First-principles data

At the r²SCAN with HSE06 band edges level, Zr on Y's site in Ba2Y(CO3)2F3 in Pbcn shows a luminescence band width at 300 K for capture of a hole by the defect with charge 0 of 0.79 eV.

At the HSE06 + spin-orbit coupling level, holes in PbSO3 in P21/m shows a maximum power factor divided by relaxation time at 300 K of 7.6 ×10¹⁰ W/(m K² s), a maximum power factor divided by relaxation time at 600 K of 20 ×10¹⁰ W/(m K² s) and a maximum power factor divided by relaxation time at 900 K of 34 ×10¹⁰ W/(m K² s).